TiRu7O16 [Immm, orthorhombic]
functional: HSE
effective mass of holes m_h along the highest-mass direction: 2.8 m0
hole DOS mass m_dh: 1.5 m0
N_V (300 K): 4.6e+19 per cm³

Bi2Te3 [R3m, rhombohedral]
functional: HSE06 + spin-orbit coupling
effective mass of holes m_h along the highest-mass direction: 1.1 m0
hole DOS mass m_dh: 1.6 m0
N_V (300 K): 5.2e+19 per cm³
measured: Bi2Te3 (R-3m): hole mass = 0.2 m_e (300 K)

ZnS [P3m1, trigonal]
functional: HSE06 + spin-orbit coupling
effective mass of holes m_h along the highest-mass direction: 1.8 m0
hole DOS mass m_dh: 1.4 m0
N_V (300 K): 4e+19 per cm³
measured: ZnS (phase not stated): hole mass = 0.57 m_e (average weighted mass)